Simulation summary

- Mg7Sn2Sb2 [Fd-3m, No. 227], temperature: 300, bands: hse06, carriers: electrons, doping: 19: AMSET without the carriers' screening of phonons (r²SCAN's bands fitted to HSE06's, with spin-orbit coupling) n-type Seebeck coefficient S (10¹⁹ cm⁻³, 300 K, AMSET) -181 uV/K, AMSET power factor at 300 K and optimal electron doping 7.7 μW/(cm K²), peak n-type thermoelectric power factor S²σ at 300 K along the most favorable axis, from AMSET 7.7 μW/(cm K²), n-type power factor anisotropy at 300 K (AMSET, best-axis peak over worst-axis value at the same doping) 1.0, peak n-type ZT at 300 K with an assumed lattice thermal conductivity 0.19